First-principles data

## Zn(NO3)2·2H2O in P21/c
r2SCAN+rVV10 results
mh* (DOS): 3.4 m_0
effective density of states in the valence band at room temperature: 1.6e+20 cm⁻³
valence-band separation Ev1 − Ev2: 0.19 eV

## At1 In1 in Cmcm, orthorhombic
r2SCAN+rVV10 results
energy above the hull (EAH): 0.0 meV per atom
theoretical density: 7.13 g/cc
DFT+SOC formation energy: -0.308 eV per atom

## chalcopyrite zinc silicon diarsenide, Nb-on-Zn substitution, Nb doping level: 10%
HISS results
calculated HOMO-LUMO energy gap ΔEHL: 0.796 eV
net spin magnetic moment per cell: 1 μ_B
maximum local spin moment: 0.672 μ_B

## As6 Ba1 Pt4 in C2/c, monoclinic
r2SCAN results
average electron effective mass: 0.29 m_0

## La2 Pd2 S5 in Cmcm, orthorhombic
r2SCAN+rVV10 results
formation energy: -1.58 eV per atom

## Ba1 Fe2 Ir1 O8 in C2/m, monoclinic
r2SCAN+U results
highest spin moment in any atom-centred sphere: 3.73 μ_B

## Fe1 Mg1 Ni1 O9 P2 in Pnma, orthorhombic
r2SCAN+U results
energy offset ΔE to the next same-spin valence band: 0.00 eV

## Ag2 Be1 Ge1 Se4 in I-4, tetragonal, holes
HSE06 with spin–orbit coupling results
(PF/τ)_max (300 K, abs(S) ≥ 100 μV/K): 11 ×10¹⁰ W/(m K² s)